{"compound": "Ta2Cr3", "space_group": "I4/mmm", "method": "DFT-r2SCAN", "volume of the conventional unit cell [Å³]": 139.8, "number of atoms in the cell": 10, "volume per atom [Å³]": 13.98}
{"compound": "CuAl", "space_group": "Pm-3m", "method": "DFT-r2SCAN", "unit cell volume [Å³]": 25.81, "number of formula units Z": 1}